Calculated properties

r2SCAN+rVV10 gives Cs3Nb2Cl9 (cesium niobium chloride) in P63/mmc, #194 an electron mass (in the ab plane) of 44 m_e and an electron mass (along c) of 20 m_e. DFT-r2SCAN gives La3AmZr4O14 (lanthanum americium zirconium oxide) in R-3m, #166 an electron mass (in the ab plane) of 15 m_e. DFT-r2SCAN predicts that KMnRuO6 (potassium manganese ruthenium oxide) in P312, #149 has an electron mass (in the ab plane) of 4.1 m_e. DFT-r2SCAN predicts that KNaSn2F6 (potassium sodium tin fluoride) in R3, #146 has an electron mass (in the ab plane) of 0.75 m_e and an electron mass (along c) of 0.79 m_e. DFT-r2SCAN gives BaZn3V2O8(OH)2 in R-3m an electron mass (in the ab plane) of 3.3 m_e and an electron mass (along c) of 4.4 m_e. r2SCAN+U gives K3Ca2MoO6 (potassium calcium molybdenum oxide) in C2/m, #12 an electron mass (along a) of 3.5 m_e, an electron mass (along b) of 25 m_e and an electron mass (normal to the ab plane) of 45 m_e. r2SCAN+rVV10 gives Sb3 Sc1 Te6 in R-3m, #166 an electron mass (in the ab plane) of 0.40 m_e and an electron mass (along c) of 5.8 m_e. r2SCAN+rVV10 gives C20H13NO2 in P21 an electron mass (along b) of 3.9 m_e, an electron mass (at 6° from the normal to the bc plane) of 4.1 m_e and an electron mass (at 6° from c) of 5.5 m_e. DFT-r2SCAN predicts that In1 O6 Sc1 Te1 in P312, #149 has an electron mass (in the ab plane) of 0.45 m_e and an electron mass (along c) of 0.46 m_e. r2SCAN+rVV10 gives C2H14F4O5SZr in P-1 an electron mass (at 15° from a) of 19 m_e, an electron mass (at 19° from the normal to the ac plane) of 27 m_e and an electron mass (at 19° from [01−1]) of 40 m_e. DFT-r2SCAN gives Mg1 P1 S4 Tl1 in P21/m, #11 an electron mass (along [10−1]) of 0.36 m_e, an electron mass (along b) of 0.59 m_e and an electron mass (at 19° from [101]) of 0.85 m_e. DFT-r2SCAN gives Li2 Na1 S6 Sb3 in C2/m, #12 an electron mass (along b) of 0.19 m_e, an electron mass (at 26° from [101]) of 0.28 m_e and an electron mass (at 15° from [10−1]) of 2.8 m_e. DFT-r2SCAN gives B1 Cd1 H1 O3 in P21/c, #14 an electron mass (at 10° from a) of 0.43 m_e, an electron mass (along b) of 0.45 m_e and an electron mass (at 10° from the normal to the ab plane) of 0.48 m_e. r2SCAN+rVV10 gives Ba3SrPtBi2 intermetallic in Immm, #71 an electron mass (along a) of 0.51 m_e, an electron mass (along b) of 0.51 m_e and an electron mass (along c) of 1.8 m_e. DFT-r2SCAN gives Na2ErYS4 in P2/m an electron mass (at 5° from a) of 0.52 m_e, an electron mass (along b) of 0.53 m_e and an electron mass (at 5° from the normal to the ab plane) of 0.77 m_e. DFT-r2SCAN gives CmS2 in P21/c, #14 an electron mass (along c) of 0.40 m_e, an electron mass (along b) of 0.42 m_e and an electron mass (along a) of 0.67 m_e. DFT-r2SCAN gives Br1 Ca2 F1 O1 in C2/m, #12 an electron mass (at 8° from a) of 0.44 m_e, an electron mass (along b) of 0.45 m_e and an electron mass (at 8° from the normal to the ab plane) of 0.51 m_e. r2SCAN+rVV10 predicts that RbKHgO in Imm2 has an electron mass (along b) of 0.40 m_e, an electron mass (along a) of 1.6 m_e and an electron mass (along c) of 30 m_e. r2SCAN+U gives KTl2Ni2F7 in I4/mmm an electron mass (in the ab plane) of 0.62 m_e and an electron mass (along c) of 15 m_e. DFT-r2SCAN gives K2ZrH6 (potassium zirconium hydride) in Ama2, #40 an electron mass (along a) of 1.6 m_e, an electron mass (along b) of 1.7 m_e and an electron mass (along c) of 2.4 m_e. r2SCAN+rVV10 predicts that Br3 Cd1 Cl1 Rb2 in Immm, #71 has an electron mass (along b) of 0.37 m_e, an electron mass (along a) of 0.41 m_e and an electron mass (along c) of 0.77 m_e. r2SCAN+rVV10 gives Rb3TlCl6 (rubidium thallium chloride) in P21/c, #14 an electron mass (along c) of 0.84 m_e, an electron mass (along b) of 0.99 m_e and an electron mass (normal to the bc plane) of 1.7 m_e. DFT-r2SCAN predicts that NaBaZr2F11 (sodium barium zirconium fluoride) in I41/a, #88 has an electron mass (in the ab plane) of 35 m_e. r2SCAN+rVV10 gives Y3ScTe6 (yttrium scandium telluride) in R-3, #148 an electron mass (in the ab plane) of 2.7 m_e and an electron mass (along c) of 1.4 m_e. DFT-r2SCAN gives Eu7H12Cl2 in P-6 an electron mass (in the ab plane) of 5.4 m_e and an electron mass (along c) of 0.76 m_e. DFT-r2SCAN gives dilead silicate in P-1, #2 an electron mass (at 8° from [1−10]) of 0.52 m_e, an electron mass (at 17° from [111]) of 0.61 m_e and an electron mass (at 19° from the normal to the ab plane) of 1.7 m_e. r2SCAN+rVV10 predicts that Cs2KCa2Br7 in I4/mmm has an electron mass (in the ab plane) of 0.38 m_e and an electron mass (along c) of 0.41 m_e. r2SCAN+rVV10 gives C20H13N3S in P-1, #2 an electron mass (at 19° from [11−1]) of 1.2 m_e, an electron mass (at 7° from [1−11]) of 4.3 m_e and an electron mass (at 11° from [1−1−1]) of 8.5 m_e. DFT-r2SCAN predicts that Cs3LaF6 (cesium lanthanum fluoride) in C2/m, #12 has an electron mass (at 5° from the normal to the bc plane) of 0.47 m_e, an electron mass (along b) of 0.51 m_e and an electron mass (at 5° from c) of 0.60 m_e. DFT-r2SCAN predicts that CaAg4F6 in P1 has an electron mass (at 8° from [1−11]) of 0.51 m_e, an electron mass (at 12° from a) of 0.57 m_e and an electron mass (at 6° from [111]) of 0.67 m_e. r2SCAN+rVV10 predicts that C20H24N2O10 in P-1, #2 has an electron mass (at 20° from [110]) of 1.1 m_e and an electron mass (at 2° from [1−10]) of 2.7 m_e. DFT-r2SCAN gives ThVO4F in C2/m an electron mass (along a) of 1.8 m_e, an electron mass (along b) of 2.2 m_e and an electron mass (normal to the ab plane) of 2.9 m_e.